Calculated properties

Ti2O(0001)/hexagonal CdSe(0001)A stack by r²SCAN+rVV10 (remark: this method failed a lab check: work of separation) → interface separation energy 2.48 J/m²
MgAg(110)/YOF(0001) stack by r²SCAN+rVV10 (remark: this method failed a lab check: work of separation) → interface separation energy 0.51 J/m²
Pd(100)/ZrS(001) stack by r²SCAN+rVV10 → interface separation energy 2.30 J/m², minimum distance across the interface d_min 2.29 Å, Φ(Pd) − Φ(ZrS) 1.89 eV
PrH2(110)/Sr2Sn(100) stack by r²SCAN+rVV10 (remark: this method failed a lab check: work of separation) → interface separation energy 1.17 J/m²
Si3Ge(112) [diamond structure (110)]/Ge(110) stack by r²SCAN+rVV10 → interface separation work (W_sep) 2.93 J/m², closest atomic contact across the interface 2.41 Å, interface dipole Δ -0.01 eV
Cmcm NiB(010) on P21/c As2S3(010) by r²SCAN+rVV10 (remark: this method failed a lab check: work of separation) → interface separation energy 0.60 J/m²
BaWO4(001)/LaInO3(100) stack by r²SCAN+rVV10 → interface separation energy 0.87 J/m², minimum distance across the interface d_min 2.36 Å, interface dipole Δ -0.30 eV
CuGaTe2(110)/NbFeSb(110) stack by r²SCAN+rVV10 → interface separation energy 2.21 J/m², minimum distance across the interface d_min 2.52 Å, interface dipole Δ -0.0207 eV
Fm-3m BaF2(110) on P4/nmm LaOBr(001) by r²SCAN+rVV10 → interface separation energy 0.221 J/m², minimum distance across the interface d_min 3.36 Å, interface dipole Δ -0.0235 eV
BeSe(100)/monoclinic BiVO4(010) stack by r²SCAN+rVV10 → interface separation energy 1.48 J/m², minimum distance across the interface d_min 1.64 Å, interface dipole Δ 0.622 eV
OsAs2(010)/Ca2Al2O5(110) stack by r²SCAN+rVV10 → interface separation energy 0.68 J/m², minimum distance across the interface d_min 1.80 Å, interface dipole Δ 1.33 eV
Pnnm CrB4(100) on C2/m Ni3Sn4(001) by r²SCAN+rVV10 → interface separation energy 3.54 J/m², minimum distance across the interface d_min 2.52 Å, Φ(CrB4) − Φ(Ni3Sn4) -0.56 eV
SrF2(111)/V2O5(001) stack by r²SCAN+rVV10 → interface separation energy 0.22 J/m², minimum distance across the interface d_min 2.71 Å, interface dipole Δ 0.27 eV
KCl(001) covered by AgMg(110) by r²SCAN+rVV10 (remark: this method failed a lab check: a work of adhesion's change between two substrates) → work of interfacial separation per unit area 0.41 J/m², adhesion work (no more than twice the surface energy of the metal) 0.41 J/m², Young contact angle θ_Y 129 °
Sr3SiO5(110)/Zn2PN3(100) stack by r²SCAN+rVV10 → interface separation energy 1.22 J/m², minimum distance across the interface d_min 1.92 Å, interface dipole Δ -2.11 eV
PdTe2(0001)/AlSb(110) stack by r²SCAN+rVV10 (remark: this method failed a lab check: work of separation) → interface separation energy 0.580 J/m²